Simulation summary

Compound  Symmetry  Theory  Result
Ba3Hf2VO9  C2/m  r²SCAN+U  unit cell volume (Z = 2) 413.7 Å³
MoIr  P4/mmm  MS2  unit cell volume (2 atoms) 29.06 Å³
YPt2SnSi  P4/nmm  DFT-r2SCAN  unit cell volume 191.8 Å³; number of atoms in the cell 10
hemimorphite (Zn4Si2O7(OH)2·H2O)  -  DFT-PBEsol  unit cell volume 458.0 Å³; number of formula units Z 2; volume per atom 11.45 Å³